DFT results

compound	space group	method	cell volume [Å³]	number of atoms in the cell
CSi3O8	C2	PBE	294.0	24